Simulation summary

| formula | symmetry | system | method | ΔE_ads of H (HSE06-D4) [eV] |
|---|---|---|---|---|
| hexagonal Zr2N2Te | P63/mmc, no. 194 | (0001) facet | the study of adsorption in HSE06+D4 (starting from r2SCAN's structures) | -0.22 |